Calculated properties

With r²SCAN, we obtain for La4CuAl3 in P4/mmm an energy above the hull (EAH) of 88 meV per atom, a cohesive energy (E_coh) of 4.10 eV atom⁻¹, a density of states at the Fermi level of 0.61 per eV per atom, a band-structure Sommerfeld coefficient γ_band of 11.44 mJ/(mol K²) and a mass density of 5.42 g/cm3.
Calculations on Ta5VFe4 in P4/mmm with r²SCAN yield an energy above the hull (EAH) of 61 meV per atom, a cohesive energy (E_coh) of 6.35 eV atom⁻¹, a density of states at the Fermi level of 0.70 per eV per atom, a band-structure Sommerfeld coefficient γ_band of 16.6 mJ/(mol K²), a mass density of 13.37 g/cm3 and a heat of formation with spin-orbit effects included of -0.057 eV atom⁻¹.
Calculations on AsBNbO in P4/nmm, No. 129 with PBEsol+DMFT yield a γel of 6.496 mJ/(mol K²).
Calculations on 1T-NbTe₂ in P3̄m1, No. 164 with PBEsol+DMFT yield a γel of 6.192 mJ/(mol K²). When NbTe2 (C2/m) is measured, the Sommerfeld coefficient is 3 mJ/(mol K²).
With r²SCAN, we obtain for Au₈Al₃ in which Ag and In respectively replace 3 of 32 Au and 5 of 12 Al atoms a volume change vs. the unreacted elements of -3.49 %, an enthalpy of formation from the elements of -0.222 eV/atom and a signed distance to the convex hull of competing phases (negative if stable) of 0.0016 eV/atom.
Calculations on BiC₂CuO₆ in P2₁, No. 4 with PET-MAD, harmonic, on a structure that the potential relaxed and DFT didn't yield a MLIP ratio of the top to the bottom of the first phonon gap (1 if gapless) of 1.06, a ZPE (MLIP) of 98.3 meV per atom and a harmonic lattice entropy at 298 K from ML force field phonons of 206 J/(mol K).
Calculations on AsIn₄P₃ in P4̄3m, No. 215 with r2SCAN+rVV10 yield a V(300 K) of 26.27 Å³ per atom, a density at 300 K of 4.96 g/cm3, a B_static of 68 GPa, a modulus of hydrostatic compression at a temperature of 0 K of 67 GPa, a modulus of hydrostatic compression at a temperature of 300 K of 66 GPa and an isobaric heat capacity at 300 K of 183.2 J/(mol K).
With r²SCAN, we obtain for AuTi3S6 in R-3 an energy above the hull (EAH) of 83 meV per atom, a cohesive energy (E_coh) of 4.79 eV atom⁻¹, a density of states at the Fermi level of 0.35 per eV per atom, a band-structure Sommerfeld coefficient γ_band of 8.2 mJ/(mol K²), a mass density of 4.63 g/cm3 and a heat of formation with spin-orbit effects included of -1.262 eV atom⁻¹.
Calculations on S₄Se₂VZr₂ in P3m1, No. 156 (pressurized to 2 GPa) with PBEsol+DMFT yield a γel of 18.378 mJ/(mol K²).
Calculations on Si₅V₆ in Ibam, No. 72 with r²SCAN yield a 50 K vibrational entropy of 6 J/(mol K), a 100 K vibrational entropy of 40 J/(mol K), a 200 K vibrational entropy of 139 J/(mol K), a 298 K vibrational entropy of 223 J/(mol K), a 600 K vibrational entropy of 398 J/(mol K) and a 1000 K vibrational entropy of 535 J/(mol K).
Calculations on Sr6Ge5N2 in Pmmn with r²SCAN yield a 50 K vibrational entropy of 53 J/(mol K), a 100 K vibrational entropy of 169 J/(mol K), a 200 K vibrational entropy of 344 J/(mol K), a 298 K vibrational entropy of 462 J/(mol K), a 600 K vibrational entropy of 680 J/(mol K) and a 1000 K vibrational entropy of 842 J/(mol K).
With r²SCAN, we obtain for InGa2Al2Sb5 in I-4m2 an average linear thermal expansion coefficient at 300 K of 4.866 ppm/K, a thermodynamic Grüneisen parameter γth at 300 K of 0.597, a Cp(300 K) of 234.8 J/(mol K) and an entropy S at T = 298.15 K of 374.8 J/(mol K).
Calculations on Ba₂CoCu₂O₂S₂ in I4/mmm, No. 139 with r²SCAN yield a heat capacity at constant volume (50 K) of 70.2 J/(mol K), a heat capacity at constant volume (100 K) of 135.0 J/(mol K), a heat capacity at constant volume (200 K) of 189.0 J/(mol K), a heat capacity at constant volume (298 K) of 206.1 J/(mol K), a heat capacity at constant volume (600 K) of 219.6 J/(mol K) and a heat capacity at constant volume (1000 K) of 222.3 J/(mol K).
With r²SCAN, we obtain for GeRh₄SnZn₂ in P4/mmm, No. 123 an energy above the hull (EAH) of 37 meV per atom, a cohesive energy (E_coh) of 4.50 eV atom⁻¹, a density of states at the Fermi level of 0.30 per eV per atom, a band-structure Sommerfeld coefficient γ_band of 5.60 mJ/(mol K²), a mass density of 10.73 g/cm3 and a heat of formation with spin-orbit effects included of -0.517 eV atom⁻¹.
Calculations on AgPtZn₆ in P6̄m2, No. 187 with r²SCAN yield an energy above the hull (EAH) of 48 meV per atom, a cohesive energy (E_coh) of 2.38 eV atom⁻¹, a density of states at the Fermi level of 0.27 per eV per atom, a band-structure Sommerfeld coefficient γ_band of 5.12 mJ/(mol K²), a mass density of 10.08 g/cm3 and a heat of formation with spin-orbit effects included of -0.198 eV atom⁻¹.
With r2SCAN+rVV10, harmonic, at constant volume, we obtain for sulvanite-type Cu3VTe4 in P-43m a harmonic heat capacity CV at 298 K (r2SCAN) of 189.6 J/(mol K).
With r²SCAN, we obtain for NiIr5 in Pmmn an energy above the hull (EAH) of 38 meV per atom, a cohesive energy (E_coh) of 6.68 eV atom⁻¹, a density of states at the Fermi level of 1.17 per eV per atom, a band-structure Sommerfeld coefficient γ_band of 16.56 mJ/(mol K²), a mass density of 20.62 g/cm3 and a heat of formation with spin-orbit effects included of 0.020 eV atom⁻¹.
With r2SCAN+U, we obtain for CoO₆PtSb in P3̄1c, No. 163 an energy above the hull (EAH) of 94 meV per atom, a density of states at the Fermi level of 0.34 per eV per atom, a band-structure Sommerfeld coefficient γ_band of 7.20 mJ/(mol K²), a mass density of 7.81 g/cm3 and a heat of formation with spin-orbit effects included of -1.142 eV atom⁻¹.
With r²SCAN, we obtain for Fe₂P₃Se in Pm, No. 6 an energy above the hull (EAH) of 75 meV per atom, a cohesive energy (E_coh) of 4.01 eV atom⁻¹, a density of states at the Fermi level of 0.16 per eV per atom, a band-structure Sommerfeld coefficient γ_band of 2.34 mJ/(mol K²) and a mass density of 5.72 g/cm3.
With r²SCAN, we obtain for NdNi9In2 in P4/mbm an energy above the hull (EAH) of 0.0 meV per atom, a density of states at the Fermi level of 0.77 per eV per atom, a band-structure Sommerfeld coefficient γ_band of 21.7 mJ/(mol K²), a mass density of 9.16 g/cm3 and a total magnetic moment without the 4f contribution of 0.00 μB per formula unit.
With r²SCAN, we obtain for C15 Co₂Ta in Fd3̄m, No. 227 a heat capacity at constant volume (50 K) of 18.0 J/(mol K), a heat capacity at constant volume (100 K) of 42.6 J/(mol K), a heat capacity at constant volume (200 K) of 63.0 J/(mol K), a heat capacity at constant volume (298 K) of 69.0 J/(mol K), a heat capacity at constant volume (600 K) of 73.2 J/(mol K) and a heat capacity at constant volume (1000 K) of 74.4 J/(mol K).
Calculations on AsSc₂Se in P4/mmm, No. 123 with GGA-PBEsol yield a lowest optical-branch frequency at the BZ center (negative for an imaginary mode) of 95.29 1/cm, an average linear thermal expansion coefficient at 300 K of 11.82 ppm/K, a CTE perpendicular to c at 300 K of 12.04 ppm/K, a linear thermal expansion coefficient parallel to the c axis at 300 K of 11.39 ppm/K, a thermodynamic Grüneisen parameter γth at 300 K of 1.665 and a Cp(300 K) of 96.08 J/(mol K).
With r²SCAN, we obtain for GaPu₂Rh₃ in R3̄m, No. 166 an energy above the hull (EAH) of 0.0 meV per atom, a cohesive energy (E_coh) of 5.07 eV atom⁻¹, a density of states at the Fermi level of 0.75 per eV per atom, a band-structure Sommerfeld coefficient γ_band of 10.56 mJ/(mol K²), a mass density of 13.45 g/cm3 and a heat of formation with spin-orbit effects included of -0.812 eV atom⁻¹.
Calculations on Ba₃InZn in Cmcm, No. 63 with r2SCAN+rVV10 yield an energy above the hull (EAH) of 37 meV per atom, a cohesive energy (E_coh) of 2.51 eV atom⁻¹, a density of states at the Fermi level of 0.62 per eV per atom, a band-structure Sommerfeld coefficient γ_band of 7.30 mJ/(mol K²) and a mass density of 4.78 g/cm3.
Calculations on Nb3W in Immm with PBEsol+DMFT yield a γel of 11.280 mJ/(mol K²).
With r2SCAN+rVV10, we obtain for SeSn in Fmm2, No. 42 an energy above the hull (EAH) of 68 meV per atom, a cohesive energy (E_coh) of 3.49 eV atom⁻¹, a density of states at the Fermi level of 0.04 per eV per atom, a band-structure Sommerfeld coefficient γ_band of 0.20 mJ/(mol K²), a mass density of 5.71 g/cm3 and a heat of formation with spin-orbit effects included of -0.400 eV atom⁻¹. Experimentally, SeSn (Pnma) has a cohesive energy of 619 kJ/mol, or 3.21 eV per atom (heats of formation) and a formation enthalpy of -21.7 kcal/mol (298 K, hot-zone calorimetry). Experimentally, SeSn (orthorhombic, Pnma) has a density of 6.18 g/cm³.
With r²SCAN, we obtain for Ag-substituted CuSn (1 of 10 Cu sites) a volume change vs. the unreacted elements of -3.79 %, an enthalpy of formation from the elements of -0.0344 eV/atom and a signed distance to the convex hull of competing phases (negative if stable) of 0.013 eV/atom.
Calculations on Be₃Fe in P4/mmm, No. 123 (uniaxially strained by +1.6% along [110], zero transverse strain) with PBEsol+DMFT (remark: not the ground state) yield a γel of 22.968 mJ/(mol K²).
With r²SCAN, we obtain for LaNi3Si in P4mm an energy above the hull (EAH) of 64 meV per atom, a cohesive energy (E_coh) of 5.01 eV atom⁻¹, a density of states at the Fermi level of 0.62 per eV per atom, a band-structure Sommerfeld coefficient γ_band of 7.35 mJ/(mol K²) and a mass density of 7.23 g/cm3.
Calculations on C₂GaInZr₄ in P6̄m2, No. 187 with r²SCAN yield an energy above the hull (EAH) of 38 meV per atom, a cohesive energy (E_coh) of 6.23 eV atom⁻¹, a density of states at the Fermi level of 0.28 per eV per atom, a band-structure Sommerfeld coefficient γ_band of 5.28 mJ/(mol K²) and a mass density of 6.72 g/cm3.
Calculations on BaO₃Si in C2/c, No. 15 with r²SCAN yield a 50 K vibrational entropy of 9.5 J/(mol K), a 100 K vibrational entropy of 31.5 J/(mol K), a 200 K vibrational entropy of 71.5 J/(mol K), a 298 K vibrational entropy of 103.5 J/(mol K), a 600 K vibrational entropy of 174.0 J/(mol K) and a 1000 K vibrational entropy of 233.0 J/(mol K). In the lab, BaO3Si (P212121) shows a standard entropy of 104.6 J/(mol K) (298 K).
With r2SCAN+U, we obtain for CaNiO₇P₂ in P1̄, No. 2 a heat capacity at constant volume (50 K) of 22 J/(mol K), a heat capacity at constant volume (100 K) of 72 J/(mol K), a heat capacity at constant volume (200 K) of 140 J/(mol K), a heat capacity at constant volume (298 K) of 180 J/(mol K), a heat capacity at constant volume (600 K) of 238 J/(mol K) and a heat capacity at constant volume (1000 K) of 258 J/(mol K).